Computed values

BiAuCa [P63mc, hexagonal] by r²SCAN+rVV10 => shortest Au–Bi bond length 2.88 Å, shortest Ca–Au bond length 3.08 Å
SnY4Sb2Se [P2/m, monoclinic] by r²SCAN+rVV10 => number of 5s electrons per antimony atom in filled states 1.5, mean energy of the filled antimony 5s states measured from the Fermi level -9.32 eV, number of 5p electrons per antimony atom in filled states 3.9, mean energy of the filled antimony 5p states measured from the Fermi level -2.42 eV, number of 4p electrons per selenium atom in filled states 4.7, mean energy of the filled selenium 4p states measured from the Fermi level -4.25 eV
InBiSb2Te6 [Cm, monoclinic] by rVV10 => K0 34 GPa
hexagonal pentatitanium trisilicide (10-10) covered by hexagonal Ti2InN(0001) by r²SCAN+rVV10 => work of separation 4.60 J m⁻², minimum interfacial distance 2.52 Å, contact potential difference 0.15 eV
V2CrO6 [P42/mnm, tetragonal] by r²SCAN+U => interband ε2 at 0.5 eV 22, interband ε2 at 0.75 eV 14, interband ε2 at 1 eV 9.3, interband ε2 at 1.25 eV 11, interband ε2 at 1.5 eV 6.4, interband ε2 at 2 eV 5.1
ruthenium(0001) on a Ti-terminated lead titanate (100) substrate by r²SCAN+rVV10 with HSE06 band edges => Schottky barrier to the conduction band 0.840 eV
Bi3SnRh4Sr2 [P-4m2, tetragonal] by DFT (r2SCAN) => bulk resistivity times mean free path along the axis where the product is largest 38.5 ×10⁻¹⁶ Ω m², spin polarization of the current 12 %
CoNd2BaO5 [Immm, orthorhombic] by r²SCAN+U shifted to the HSE06 gap => static refractive index n(0) 2.06, high-frequency dielectric constant 4.25, refractive index at 589 nm 2.11, optical birefringence (λ → ∞) 0.030, birefringence value (Δn) at λ = 589 nm 0.036, Abbe number Vd 30
GaCa3Na3P4 [P63mc, hexagonal] by DFT (r2SCAN) => abs(CQ) for Ca 1.05 MHz, highest zero-field quadrupole resonance frequency of the Ca nuclei 0.206 MHz, EFG tensor eigenvalue Vzz for Ga 2.85 ×10²¹ V/m², EFG asymmetry (Ga) 0.00, abs(CQ) for Ga 11.8 MHz, highest zero-field quadrupole resonance frequency of the Ga nuclei 5.90 MHz
In2Bi2Se5 [P-3m1, trigonal] by hybrid DFT (HSE06) => computed E_gap 0.00 eV
Au4YLa3 [P4/mmm, tetragonal] by DFT (r2SCAN) => K0 77 GPa
Rb3H2I3 [P-1, triclinic] by hybrid DFT (HSE06) => computed direct band gap 4.89 eV, computed SOC-corrected band gap 4.62 eV, computed lowest direct energy gap with spin–orbit effects 4.67 eV
orthorhombic CrGdO3 by r²SCAN+U => Gd RMS displacement per axis at 298 K 0.064 Å, Cr RMS displacement per axis at 298 K 0.053 Å, O RMS displacement per axis at 298 K 0.072 Å
AlIn2Mn5 [I4/mmm, tetragonal] by MACE-MPA-0 (machine-learned potential) (remark: doubtful: it relaxed to a cell whose proportions differ from the given one's by over 8%) => heat of formation 0.05 eV per atom
MnZnGe [I4/mmm] by DFT (r2SCAN) => magnetic moment 0.00 μ_B/atom
Ru4BiY3O14 [R-3m, rhombohedral] by DFT (r2SCAN) => mean on-site interatomic force constant (IFC) for Y 184 N/m, mean on-site interatomic force constant (IFC) for Bi 170 N/m, mean on-site interatomic force constant (IFC) for Ru 436 N/m, mean on-site interatomic force constant (IFC) for O 192 N/m